Compound, Space group, Method, Result
Re2O5(SO4)2, Pba2, r2SCAN+rVV10 and r2SCAN, hole Frohlich coupling 8.84; mean longitudinal polar phonon 59 meV
Y2GeTe4, C2/m, r2SCAN+rVV10 and r2SCAN, hole Frohlich coupling 1.22; hole polaron binding 22 meV; hole polaron mass 0.61 m_e; mean longitudinal polar phonon 18 meV
PbUO4, Pbcm, DFT-r2SCAN, hole Frohlich coupling 2.86; hole polaron binding 129 meV; hole polaron mass 1.7 m_e; mean longitudinal polar phonon 44 meV